First-principles data

DFT-PBEsol gives rhombohedral YAc3Te6 [R-3c, No. 167] (compare: mixture) a volume in PBEsol of 34.39 Å³ per atom and a formation energy in PBEsol of -1.523 eV per atom.

DFT-PBEsol gives tetragonal Ti2Ag [I4/mmm, No. 139] (with the lattice vectors of Zr2Ag) a mean Fermi velocity of 3.174 10⁵ m/s, a Drude plasma energy (mean over directions) of 3.197 eV, a Drude plasma energy (in the basal plane) of 2.986 eV, a Drude plasma energy (along c) of 3.583 eV, a resistivity times mean free path, ρλ (mean over directions) of 18.03 10⁻¹⁶ Ω m² and a resistivity times mean free path, ρλ (in the basal plane) of 20.98 10⁻¹⁶ Ω m².

r²SCAN+U gives rhombohedral NiCr2GeO6 [R3, No. 146] a density of 5.72 g/cm³ and an energy above competing phases of 30 meV/atom.

DFT-r2SCAN predicts that anatase-type ZrO2 [I41/amd] has a density-of-states mass of the electrons of 0.82 mₑ, an electron mass in the lightest direction of 0.49 mₑ, an electron mass in the heaviest direction of 2.38 mₑ, an electrons' distance to the next band at their edge of 1.08 eV, a density-of-states mass of the holes of 6.65 mₑ and a hole mass in the lightest direction of 2.12 mₑ.

DFT-r2SCAN predicts that YCuZn2O4 [P-3m1] has a volume of 13.4 Å³/atom.

GFN1-xTB (tight binding) gives InGaN2 [P-4m2] (+2% uniaxial strain along [100]) an energy relative to the unstrained cell of 1.901 meV/atom and a uniaxial stress, positive in tension of 2.148 GPa.

DFT-r2SCAN predicts that rhombohedral ZrTa4N5 [R-3m, No. 166] has a density of 13.46 g/cm³, an energy above competing phases of 104 meV/atom, a cohesive energy of 7.52 eV/atom and a states at Fermi level of 0.32 per eV per atom.

r²SCAN+rVV10 predicts that LaPbAlNbO6 [F-43m] (-4.5% biaxial strain in the (001) plane, other dimensions held) has a density of states within about 0.2 eV of the Fermi level of 0.445 states/eV per atom.